## 1T-VTe₂ (space group P3̄m1, No. 164)
r²SCAN+D3(BJ) results
remark: other calculations of this phase find no net moment
net moment: 1.24 μB/formula unit